We ran r²SCAN on copper germanium selenide(110) surface (space group Cc, #9) (Se termination above Cu and Se and, on the other side, Cu termination above Se and Cu) and found that its average surface energy is 0.41 J/m^2 and its azimuthally averaged mean surface stress (tensile > 0) is 0.0 N/m.
We ran r2SCAN+rVV10 on ordered HgSe<sub>0.5</sub>S<sub>0.5</sub>(101) surface (space group I-42d, #122) (half a layer of Se termination above Hg) and found that its average surface energy is 0.39 J/m^2 and its azimuthally averaged mean surface stress (tensile > 0) is 0.1 N/m.
When AsMg<sub>2</sub>P<sub>3</sub>Sn<sub>2</sub>(001) surface (space group C2, #5) (half a layer of As termination above Mg) is calculated with r2SCAN+rVV10, the average surface energy is 0.91 J/m^2, the energy of the lowest unoccupied surface state below the CBM is 0.47 eV and the azimuthally averaged mean surface stress (tensile > 0) is 2.1 N/m.
When B<sub>4</sub>Ti<sub>3</sub>(101) surface (space group Immm, #71) (half a layer of B termination above Ti and B and, on the other side, half a layer of B termination above Ti) is calculated with r²SCAN, the average surface energy is 3.80 J/m^2 and the azimuthally averaged mean surface stress (tensile > 0) is 2.8 N/m.
When BaTl<sub>2</sub>(10-10) surface (space group P6<sub>3</sub>/mmc, #194) (Tl termination above Tl and, on the other side, Ba termination above Tl) is calculated with r²SCAN, the average surface energy is 0.70 J/m^2 and the azimuthally averaged mean surface stress (tensile > 0) is 0.3 N/m.
We ran r²SCAN on CoGe<sub>2</sub>LaMn(103) surface (space group I-4m2, #119) (half a layer of Mn termination above Ge and, on the other side, half a layer of Mn termination above Co) and found that its average surface energy is 1.24 J/m^2 and its azimuthally averaged mean surface stress (tensile > 0) is 1.1 N/m.
When cubic tetranickel nitride(111) surface (4 Ni termination above N and, on the other side, N termination above 4 Ni) is calculated with r²SCAN, the average surface energy is 1.91 J/m^2 and the azimuthally averaged mean surface stress (tensile > 0) is 1.6 N/m.